First-principles data

At the DFT (PBEsol) level, barium neodymium vanadium oxide (BaNdV2O5) (P4/mmm, no. 123) shows a unit cell volume of 109.5 Å³ and a number of atoms in the cell of 9.
According to DFT (r2SCAN), the Ta-Ag compound Ta5Ag (P2/m, no. 10) has a unit cell volume (Z = 1) of 107.0 Å³.
At the PET-OMat-S (machine-learned potential) level, the V-Cu-Ga compound VCuGa2 (P4/mmm, no. 123) shows a unit cell volume of 54.83 Å³ and a number of atoms in the cell of 4.
At the r2SCAN+rVV10 level, magnesium nickel antimonide (MgNiSb) (P4/nmm, no. 129) shows a unit cell volume of 108.4 Å³, a number of formula units Z of 2 and a volume per atom of 18.07 Å³.
At the r2SCAN+D3(BJ)-ATM level, niobium palladium silicide (NbPd5Si) (P4/mmm, no. 123) shows a unit cell volume (Z = 1) of 106.1 Å³.
According to DFT (r2SCAN), tungsten osmium boride (W3OsB2) (Fmm2, no. 42) has a unit cell volume (24 atoms) of 287.3 Å³.
According to hybrid DFT (HSE06), Y4Ag4Se3STe4 (Pm, no. 6) has a unit cell volume of 430.3 Å³ and a number of formula units Z of 1.
According to OFR2, Ge2SiC (R3m, no. 160) has a unit cell volume (hexagonal axes) of 386.1 Å³, a number of atoms in the cell of 24 and a volume per atom of 16.09 Å³.
According to DFT (LDA), TiMo2Si3Ge3 (C2, no. 5) has a unit cell volume (18 atoms) of 253.0 Å³.
According to DFT (LDA), HfZr6CN6 (Cm, no. 8) has a unit cell volume (28 atoms) of 327.3 Å³.
According to DFT (LDA), fcc titanium has a unit cell volume (4 atoms) of 64.06 Å³.
At the B3LYP level, Pt7RhO15F (R3, no. 146) shows a unit cell volume (hexagonal axes, Z = 3) of 733.7 Å³ and a volume per atom of 10.19 Å³.
According to DFT (PBEsol), zirconium sulfide (Zr2S3) (C2/m, no. 12) has a unit cell volume of 392.8 Å³, a number of formula units Z of 4 and a volume per atom of 19.64 Å³.
At the RPBE level, vanadium tungsten germanide (V2WGe6) (C222, no. 21) shows a unit cell volume (Z = 2) of 281.3 Å³.
According to r2SCAN+rVV10, lanthanum nickel copper carbide (La2NiCuC) (P4/mmm, no. 123) has a unit cell volume of 101.6 Å³ and a number of formula units Z of 1.
According to DFT (r2SCAN), SiPN3 (P21) has a unit cell volume (10 atoms) of 111.8 Å³.
According to DFT (r2SCAN), zirconium cobalt silicide (ZrCo2Si2) (I4/mmm, no. 139) has a unit cell volume (Z = 2) of 132.8 Å³.
At the DFT (r2SCAN) level, scandium titanium nitride (Sc2TiN3) (P-3m1, no. 164) shows a unit cell volume of 63.78 Å³, a number of formula units Z of 1 and a volume per atom of 10.63 Å³.
At the DFT (r2SCAN) level, YNi2Al3 (P6/mmm) shows a unit cell volume (18 atoms) of 282.2 Å³.
At the DFT (r2SCAN) level, wurtzite ZnS (P63mc) shows a unit cell volume of 78.29 Å³, a number of atoms in the cell of 4 and a volume per atom of 19.57 Å³.
According to mBEEF, Mg3ZrPd4 (P4/mmm) has a unit cell volume of 130.0 Å³ and a number of formula units Z of 1.
According to r2SCAN+rVV10, BaSr3SiI4 (C2/m) has a unit cell volume (36 atoms) of 1500 Å³.
At the DFT (r2SCAN) level, SrCaRu2Ge2 (P4mm) shows a unit cell volume of 131.8 Å³ and a number of atoms in the cell of 6.
According to DFT (r2SCAN), barium palladium rhodium germanide (BaPdRhGe2) (I-4m2, no. 119) has a unit cell volume (Z = 2) of 220.3 Å³ and a volume per atom of 22.03 Å³.
At the PET-OMAD-S (machine-learned potential) level, magnesium rhodium germanide (MgRh4Ge6) (I-42m, no. 121) shows a unit cell volume (Z = 2) of 370.1 Å³.
According to PBE0, bixbyite-type thulium(III) sulfide has a unit cell volume (80 atoms) of 1952 Å³ and a volume per atom of 24.40 Å³.
According to DFT (r2SCAN), cubic pyrochlore calcium pyroniobate has a unit cell volume of 1136 Å³, a number of atoms in the cell of 88 and a volume per atom of 12.91 Å³.
At the HSEsol level, Rb2SbCl6 (I4_1/amd, no. 141) shows a unit cell volume (72 atoms) of 2140 Å³.
At the r2SCAN+rVV10 level, UCuPO (P4/nmm, no. 129) shows a unit cell volume (Z = 2) of 117.3 Å³.
At the SCAN+rVV10 level, the Mn-Au compound MnAu2 (I4/mmm, no. 139) shows a unit cell volume of 96.97 Å³, a number of atoms in the cell of 6 and a volume per atom of 16.16 Å³.
At the r2SCAN+rVV10 level, potassium bismuth manganese selenide (K3Bi3MnSe8) (R-3m, no. 166) shows a unit cell volume (hexagonal axes, Z = 3) of 1372 Å³ and a volume per atom of 30.49 Å³.
According to PBE0, Fe3Al2Si3O12 (Ia-3d) has a unit cell volume of 1531 Å³ and a number of formula units Z of 8.